Simulation summary

GW (G0W0@r2SCAN) gives Ag2ZnSnS4 (space group I-42m) a Z_VBM of 0.75 and a Z factor at the conduction band edge of 0.79.
GW (G0W0@r2SCAN) gives GaAl7O12 (space group R-3) a Z_VBM of 0.82, a Z factor at the conduction band edge of 0.86 and a theoretical band gap including spin-orbit coupling of 8.84 eV.